Computed values

crystal	symmetry	system	theory	remark	result
Ru3IrO8	Immm	at 600 K	r²SCAN	-	median mean free path of heat-carrying phonons 67 nm; median group speed of heat-conducting phonon modes 3.9 km/s; median lifetime of the phonons responsible for heat conduction 14 ps
BaPbSi3O9	P-6c2	-	r²SCAN	-	E_hull 0.0 meV/atom; energy of cohesion 5.85 eV per atom; theoretical density 4.68 g/cm^3; SOC-corrected formation energy -2.652 eV per atom
Cu2AuF6	C2/c	-	r²SCAN+U	-	computed band gap 1.24 eV
RuBe4	Cmcm	-	r²SCAN	-	formation energy -0.29 eV per atom
AgPdCl2F4	P-1	-	r²SCAN	-	Curie point 32 K; mean-field ordering temperature 40 K; Weiss temperature θ_W 40 K; magnon energy bandwidth 30 meV
LuScZnIn	I4/mmm	-	PBEsol	without LO-TO splitting	maximum zone-center phonon frequency (no LO-TO splitting) 207 1/cm
HfNiZn5	P4/mmm	(001) surface, ending in half a plane of Ni over 2 Zn	r²SCAN	-	mean tensile surface stress (τ_11 + τ_22)/2 0.1 N/m
BaCaZnTe3	Cmcm	electrons as charge carriers	HSE06 + spin-orbit coupling	-	peak thermoelectric power factor per relaxation time at 300 K for a thermopower magnitude of 100 μV/K or more 3.3 ×10¹⁰ W/(m K² s); peak thermoelectric power factor per relaxation time at 600 K for a thermopower magnitude of 100 μV/K or more 9.6 ×10¹⁰ W/(m K² s); peak thermoelectric power factor per relaxation time at 900 K for a thermopower magnitude of 100 μV/K or more 22 ×10¹⁰ W/(m K² s)
a-SiO2–ZrO2 (92 mol% SiO2, 8 mol% ZrO2)	-	-	r²SCAN+rVV10	a learned potential made the glass	density (d) 2.435 g/cm^3; modulus of elasticity in tension 65.605 GPa; cation coordination number (mean) 4.070; mean bond length ⟨d⟩ 1.655 Å; energy of formation from the elements -3.012 eV per atom
La3AuO6	P2/m	-	r²SCAN+rVV10	-	computed band gap 2.11 eV
YAc(BO3)2	C2/c	-	r²SCAN	-	2p-projected electron count per B site in the occupied bands 1.0; occupied B 2p band centre relative to the VBM -4.34 eV; 2p-projected electron count per O site in the occupied bands 4.8; occupied O 2p band centre relative to the VBM -2.64 eV
MnPdAuZn	I-4m2	-	r²SCAN	-	computed band-gap energy (incl. SOC) 0.00 eV
Mg2MnTaN4	P2/m	-	r²SCAN	-	magnitude of m_s(Mn) with SOC 3.27 Bohr magnetons; total spin mag. moment incl. SO coupling 3.83 μB per formula unit
quartz-type germania	-	Hf-on-Ge substitution next to the Ge vacancy (HfGe–VGe)	PBE0	the host may rearrange around Hf_Ge–v_Ge(+1); v_Ge can rearrange into a lower defect	complex binding energy (Hf(Ge)^{•} + V(Ge)^{×} -> (Hf(Ge)–V(Ge))^{•}, energy cost of separating the pair) 2.22 eV
CaBr2·4H2O	P-1	-	r²SCAN+rVV10	-	formation energy -1.35 eV per atom
LaPdGe2Si	I4mm	-	r²SCAN	-	d_NN(Pd–Si) 2.38 Å; d_NN(Pd–Ge) 2.52 Å; d_NN(La–Ge) 3.25 Å